Formula; Space group; Method; Unit-cell volume (Z = 1) [Å³]; Volume per atom [Å³]
Hf2N2S; P-3m1; TPSS; 71.31; 14.26